Simulation summary

InPt$_{2}$Sc (space group I-4m2) was studied in PBEsol, where its volume equals 17.0 Å³/atom.